{"compound": "Al2Ga3N3As2", "space_group": "C2", "system": "+3% biaxial strain in the (001) plane", "method": "r2SCAN", "remark": "doubtful", "directional harmonic mean hole mass ⟨1/mh*⟩⁻¹ [m_0]": 0.322}
{"compound": "LaPdAl6", "space_group": "P4/mmm, no. 123", "method": "r2SCAN", "elastic modulus c11 [GPa]": 169, "elastic modulus c12 [GPa]": 31.9, "elastic modulus c13 [GPa]": 64.3, "elastic modulus c33 [GPa]": 156, "elastic modulus c44 [GPa]": 57.1, "elastic modulus c66 [GPa]": 43.2}